Computed values

Calculations on Pd$_2$AuIn$_2$ (space group #36) with r2SCAN meta-GGA yield a unscreened plasma energy of free electrons of 5.65 eV, a least unscreened plasma energy over polarisations of 4.69 eV, a lowest plasmon of 11.00 eV, a plasmonic quality −ε1/ε2 at 633 nm of 0.53, a sunlight absorbed by an opaque piece of 32 % and a daylight through a 10 nm film of 31 %.